Crystal	Symmetry	Case	measured	Method	Remark	Result
Al5As2Sb3	Imm2	-	-	PET-OMAD-S (machine-learned potential)	without LO-TO splitting	highest-frequency Γ mode without LO–TO splitting 344 cm-1
10H-ZnS	-	under biaxial strain of +0.75% in the (112̄0) plane	unstrained ZnS (cubic, F-43m): refractive index 2.36 (polycrystal, at 600 nm, CVD, hot isostatically pressed, multispectral grade); unstrained ZnS (phase not stated): electronic permittivity 5.2 (optical dielectric constant)	DFT (r2SCAN)	-	lowest zone-center optical phonon frequency (negative if imaginary) 27.65 cm-1; ε_∞ (isotropic average) 5.423; static refractive index n(0) averaged over directions 2.329
Br4 Cl2 Pb1 Rb1 Sb1	C2, No. 5	-	-	revTPSS	doubtful: it includes the strain energy of another functional's geometry	formation energy referenced to the P312 phases of RbPbSbCl₆ and RbPbSbBr₆ -0.125 meV per atom
SrInAs	Pnma	electrons	-	HSE06 + spin-orbit coupling	-	thermoelectric power at 600 K and a carrier density of 1e+18 cm⁻³ -4 μV K⁻¹; thermoelectric power at 600 K and a carrier density of 1e+19 cm⁻³ -5 μV K⁻¹; thermoelectric power at 600 K and a carrier density of 1e+20 cm⁻³ -16 μV K⁻¹; thermoelectric power at 600 K and a carrier density of 1e+21 cm⁻³ -46 μV K⁻¹
hexagonal delafossite YCuO₂	-	copper-on-yttrium antisite (CuY), at the allowed chemical potentials that minimize its formation energy	-	r2SCAN with HSE06 band edges	further charges may be stable	defect formation energy at the valence band maximum (q = -1) 2.96 eV; defect formation energy at the valence band maximum (q = -2) 5.02 eV; defect formation energy at the valence band maximum (q = -4) 11.83 eV
Ag2 Cu2 F7	C2/m, No. 12	-	-	r2SCAN+U	-	Ag 4d orbital occupancy per atom 9.6; barycentre of the filled part of the Ag 4d band referenced to the Fermi energy -1.82 eV; Cu 3d orbital occupancy per atom 9.1; barycentre of the filled part of the Cu 3d band referenced to the Fermi energy -3.45 eV; F 2p orbital occupancy per atom 5.7; barycentre of the filled part of the F 2p band referenced to the Fermi energy -3.91 eV
CuPt3O6	Cmmm	-	-	DFT (r2SCAN)	-	magnetic moment 0.1 μ_B/atom
Ag1 Al2 Ni1	Fm3̄m, No. 225	-	-	PET-OMat-S (machine-learned potential)	without LO-TO splitting	highest-frequency Γ mode without LO–TO splitting 260 cm-1
RbTmSnI6	P312	-	-	r2SCAN+rVV10	-	distance between the nearest thulium and iodine atoms 2.99 Å; distance between the nearest tin and iodine atoms 3.16 Å; distance between the nearest rubidium and iodine atoms 3.57 Å
Ca2 Cl2 S1	R3̄m, No. 166	-	-	r2SCAN+rVV10	-	E_exf 10.8 meV/Å^2; per-atom exfoliation energy 30 meV per atom; exfoliation energy from a more stable stacking 11.6 meV/Å^2; monolayer E_vac − E_VBM 7.39 eV
Rh1 W1	P4/mmm, No. 123	-	-	OFR2	-	mean density of states in a window of roughly ±0.2 eV centred on E_F 0.482 states/eV per atom; Fermi velocity averaged over the Fermi surface 7.310 10⁵ m/s
Ru3Al2B2	Cmmm	-	-	DFT (r2SCAN)	metallic, and in good metals electrons carry most of the heat	Wiedemann–Franz estimate of κ_e at T = 300 K 18 W m⁻¹ K⁻¹; K/μ 2.17; longitudinal wave speed c_L 7.10 km s⁻¹; transverse elastic wave velocity v_t 3.79 km s⁻¹; mean sound velocity v_m 4.24 km s⁻¹; Debye temperature T_D 565 K; κ_ph,min 1.6 W m⁻¹ K⁻¹
Sr2AuAs	Fm-3m	-	-	vdW-DF	-	formation energy -1.2 eV atom⁻¹
ScS(100)/Ir(100) stack	-	-	-	r2SCAN+rVV10	-	work of separation per unit area 3.40 J/m2; shortest interatomic distance across the interface 2.34 Å; contact potential difference Φ(film) − Φ(substrate) -3.00 eV
ordered W₀.₃₇₅Mo₀.₆₂₅	P4̄m2, No. 115	-	-	EAM (force field)	-	average volume per atom 16 Å^3/atom
ordered Mn₂Ga₀.₅Al₀.₅C	P6̄m2, No. 187	-	-	DFT (r2SCAN)	-	electric field gradient (EFG) V_zz at gallium nuclei -9.83 ×10²¹ V/m²; (V_xx − V_yy)/V_zz at the Ga site 0.00; size of the Ga NMR quadrupolar coupling C_Q 40.6 MHz; highest ν_NQR(Ga) 20.3 MHz; electric field gradient (EFG) V_zz at aluminum nuclei -2.64 ×10²¹ V/m²; (V_xx − V_yy)/V_zz at the Al site 0.00